Calculated properties

At the r2SCAN meta-GGA level, Ni₅P₄ (No. 186) shows a Ni 3d orbital occupancy per atom of 8.8, a band center ε_3d − E_F of occupied Ni states of -2.65 eV, a P 3p orbital occupancy per atom of 3.7 and a band center ε_3p − E_F of occupied P states of -5.37 eV. At the r2SCAN meta-GGA level, Mn2Ni3Zn (P4/mmm) shows a Mn 3d orbital occupancy per atom of 5.7, a band center ε_3d − E_F of occupied Mn states of -2.96 eV, a Ni 3d orbital occupancy per atom of 8.9, a band center ε_3d − E_F of occupied Ni states of -2.57 eV, a Zn 3d orbital occupancy per atom of 10 and a band center ε_3d − E_F of occupied Zn states of -7.55 eV. According to r2SCAN meta-GGA, AuBaSn₂ (No. 63) has a Ba 5p orbital occupancy per atom of 6.0, a band center ε_5p − E_F of occupied Ba states of -14.41 eV, an Au 5d orbital occupancy per atom of 9.6, a band center ε_5d − E_F of occupied Au states of -5.33 eV, a Sn 5s orbital occupancy per atom of 1.7 and a band center ε_5s − E_F of occupied Sn states of -7.36 eV. According to r2SCAN+rVV10, GaBi (P21/m) has a Ga 4s orbital occupancy per atom of 1.3, a band center ε_4s − E_F of occupied Ga states of -5.49 eV, a Ga 4p orbital occupancy per atom of 1.8, a Bi 6s orbital occupancy per atom of 1.8, a band center ε_6s − E_F of occupied Bi states of -10.78 eV and a Bi 6p orbital occupancy per atom of 3.0. According to r2SCAN+rVV10, Pd4SnSb12 (Im-3) has a Pd 4d orbital occupancy per atom of 9.2, a band center ε_4d − E_F of occupied Pd states of -4.18 eV, a Sn 5s orbital occupancy per atom of 1.9, a band center ε_5s − E_F of occupied Sn states of -6.67 eV, a Sn 5p orbital occupancy per atom of 2.1 and a band center ε_5p − E_F of occupied Sn states of -2.72 eV. According to r2SCAN meta-GGA, B₂Fe₆Ge (No. 71) has a Fe 3d orbital occupancy per atom of 6.8, a band center ε_3d − E_F of occupied Fe states of -2.95 eV, a Ge 4s orbital occupancy per atom of 1.4, a band center ε_4s − E_F of occupied Ge states of -10.27 eV, a Ge 4p orbital occupancy per atom of 3.2 and a band center ε_4p − E_F of occupied Ge states of -4.85 eV. At the r2SCAN+U level, alpha-FeO₄S shows a Fe 3d orbital occupancy per atom of 6.2, a centroid of the occupied Fe 3d PDOS (E_VBM = 0) of -3.26 eV, a S 3p orbital occupancy per atom of 1.2, a centroid of the occupied S 3p PDOS (E_VBM = 0) of -7.77 eV, an O 2p orbital occupancy per atom of 5.0 and a centroid of the occupied O 2p PDOS (E_VBM = 0) of -4.56 eV. According to r2SCAN+U+rVV10, Cl₇Tl₄V (No. 12) has a Tl 6s orbital occupancy per atom of 1.9, a centroid of the occupied Tl 6s PDOS (E_VBM = 0) of -3.29 eV, a Tl 6p orbital occupancy per atom of 0.8, a V 3d orbital occupancy per atom of 3.4, a centroid of the occupied V 3d PDOS (E_VBM = 0) of -2.27 eV and a Cl 3p orbital occupancy per atom of 5.4. According to r2SCAN+U, BaMn3(BO3)4 (R32) has a Ba 5p orbital occupancy per atom of 5.9, a band center ε_5p − E_F of occupied Ba states of -11.24 eV, a Mn 3d orbital occupancy per atom of 4.8, a band center ε_3d − E_F of occupied Mn states of -4.66 eV, a B 2p orbital occupancy per atom of 1.0 and a band center ε_2p − E_F of occupied B states of -5.98 eV. According to r2SCAN meta-GGA, CSiTa₃ (No. 63) has a Ta 5d orbital occupancy per atom of 4.0, a band center ε_5d − E_F of occupied Ta states of -3.39 eV, a Si 3p orbital occupancy per atom of 2.9, a band center ε_3p − E_F of occupied Si states of -4.27 eV, a C 2p orbital occupancy per atom of 3.3 and a band center ε_2p − E_F of occupied C states of -4.94 eV. According to r2SCAN meta-GGA, KNaCmNbO₅ (No. 129) has a Nb 4d orbital occupancy per atom of 2.6, a centroid of the occupied Nb 4d PDOS (E_VBM = 0) of -4.51 eV, an O 2p orbital occupancy per atom of 4.9 and a centroid of the occupied O 2p PDOS (E_VBM = 0) of -3.14 eV. At the r2SCAN+rVV10 level, C13H8BrNOS (P21) shows a C 2p orbital occupancy per atom of 2.8, a centroid of the occupied C 2p PDOS (E_VBM = 0) of -4.84 eV, a H 1s orbital occupancy per atom of 0.7, a centroid of the occupied H 1s PDOS (E_VBM = 0) of -5.86 eV, an O 2p orbital occupancy per atom of 4.8 and a centroid of the occupied O 2p PDOS (E_VBM = 0) of -3.04 eV. According to r2SCAN meta-GGA, Au₂CdO₄ (No. 88) has a Cd 4d orbital occupancy per atom of 9.9, a centroid of the occupied Cd 4d PDOS (E_VBM = 0) of -6.67 eV, an Au 5d orbital occupancy per atom of 8.8, a centroid of the occupied Au 5d PDOS (E_VBM = 0) of -4.15 eV, an O 2p orbital occupancy per atom of 5.0 and a centroid of the occupied O 2p PDOS (E_VBM = 0) of -3.29 eV. According to r2SCAN meta-GGA, Ga₄La₃Pt₂ (No. 12) has a La 5d orbital occupancy per atom of 2.1, a band center ε_5d − E_F of occupied La states of -2.61 eV, a La 4f orbital occupancy per atom of 0.2, a band center ε_4f − E_F of occupied La states of -1.73 eV, a Pt 5d orbital occupancy per atom of 8.9 and a band center ε_5d − E_F of occupied Pt states of -3.29 eV. According to r2SCAN meta-GGA, AgCd₃F₁₂Rb₄ (No. 229) has a F 2p orbital occupancy per atom of 5.8 and a centroid of the occupied F 2p PDOS (E_VBM = 0) of -3.18 eV. According to r2SCAN meta-GGA, CuFe₂Pt₄Rh (No. 99) has a Fe 3d orbital occupancy per atom of 6.5, a band center ε_3d − E_F of occupied Fe states of -3.35 eV, a Rh 4d orbital occupancy per atom of 8.2, a band center ε_4d − E_F of occupied Rh states of -2.79 eV, a Pt 5d orbital occupancy per atom of 9.0 and a band center ε_5d − E_F of occupied Pt states of -3.61 eV. According to r2SCAN meta-GGA, Ni₆S₂Sn (No. 107) has a Ni 3d orbital occupancy per atom of 8.9, a band center ε_3d − E_F of occupied Ni states of -2.07 eV, a Sn 5s orbital occupancy per atom of 1.4, a band center ε_5s − E_F of occupied Sn states of -9.09 eV, a Sn 5p orbital occupancy per atom of 3.1 and a band center ε_5p − E_F of occupied Sn states of -4.81 eV. At the r2SCAN meta-GGA level, Al₃Pd₄Si (No. 146) shows a Pd 4d orbital occupancy per atom of 9.3, a band center ε_4d − E_F of occupied Pd states of -4.48 eV, an Al 3p orbital occupancy per atom of 2.1, a band center ε_3p − E_F of occupied Al states of -4.62 eV, a Si 3p orbital occupancy per atom of 2.8 and a band center ε_3p − E_F of occupied Si states of -4.83 eV. At the r2SCAN meta-GGA level, Cs₂F₁₀H₄Sn (No. 14) shows a Cs 5p orbital occupancy per atom of 6.0, a centroid of the occupied Cs 5p PDOS (E_VBM = 0) of -3.23 eV, a Sn 5s orbital occupancy per atom of 0.5, a centroid of the occupied Sn 5s PDOS (E_VBM = 0) of -4.92 eV, a Sn 5p orbital occupancy per atom of 0.7 and a centroid of the occupied Sn 5p PDOS (E_VBM = 0) of -2.49 eV. According to r2SCAN meta-GGA, Ba₈InSr₂ (No. 2) has a Ba 5p orbital occupancy per atom of 6.0, a band center ε_5p − E_F of occupied Ba states of -14.66 eV, an In 5s orbital occupancy per atom of 1.7, a band center ε_5s − E_F of occupied In states of -4.91 eV, an In 5p orbital occupancy per atom of 3.5 and a band center ε_5p − E_F of occupied In states of -0.81 eV. At the r2SCAN+rVV10 level, C10H8O6Zn (C2/c) shows an O 2p orbital occupancy per atom of 4.6 and a centroid of the occupied O 2p PDOS (E_VBM = 0) of -4.10 eV. At the r2SCAN meta-GGA level, FeMoRh₆ (No. 123) shows a Mo 4d orbital occupancy per atom of 5.0, a band center ε_4d − E_F of occupied Mo states of -3.42 eV, a Fe 3d orbital occupancy per atom of 6.4, a band center ε_3d − E_F of occupied Fe states of -3.81 eV, a Rh 4d orbital occupancy per atom of 8.2 and a band center ε_4d − E_F of occupied Rh states of -3.07 eV. At the r2SCAN+rVV10 level, C₁₅H₁₂FN₃O (No. 4) shows a N 2p orbital occupancy per atom of 3.1, a centroid of the occupied N 2p PDOS (E_VBM = 0) of -4.35 eV, a F 2p orbital occupancy per atom of 5.2 and a centroid of the occupied F 2p PDOS (E_VBM = 0) of -6.17 eV. According to r2SCAN meta-GGA, CaGaInIr (No. 12) has a Ga 4s orbital occupancy per atom of 1.3, a band center ε_4s − E_F of occupied Ga states of -6.53 eV, a Ga 4p orbital occupancy per atom of 2.3 and a band center ε_4p − E_F of occupied Ga states of -3.09 eV.